Calculated properties

HISS predicts that NaTbO2 in I4_1/amd has a volume of the conventional unit cell (16 atoms) of 221.4 Å³. r²SCAN gives Zn4OS3 in P-43m a volume of the conventional unit cell (8 atoms) of 138.8 Å³. r²SCAN gives SiC in C2 a volume of the conventional unit cell (Z = 12) of 256.6 Å³ and a volume per atom of 10.69 Å³. SevenNet-l3i5 (machine-learned potential) gives Au4Ge3Si3 in P-6m2 a volume of the conventional unit cell of 197.3 Å³ and a number of formula units Z of 1. CHGNet 0.3.0 (machine-learned potential) predicts that CoNi3Si4 in Pm (remark: doubtful: it relaxed to a cell whose proportions differ from the given one's by over 8%) has a volume of the conventional unit cell of 96.33 Å³ and a number of formula units Z of 1. PET-OMat-S (machine-learned potential) gives LaCeBr6 in P-6 a volume of the conventional unit cell of 256.3 Å³ and a number of formula units Z of 1. r²SCAN gives Li3PdSi in P6_3/mmc a volume of the conventional unit cell of 149.8 Å³ and a number of atoms in the cell of 10. HSE12s gives HfMo2N in P4/nmm a volume of the conventional unit cell of 108.6 Å³ and a number of atoms in the cell of 8.